Calculated properties

| formula | symmetry | functional | total spin moment [μB/formula unit] |
|---|---|---|---|
| MoGeSi | Pnma | r2SCAN | 0.00 |
| CsSc8Ge2S8 | P2/m | r2SCAN | 0.00 |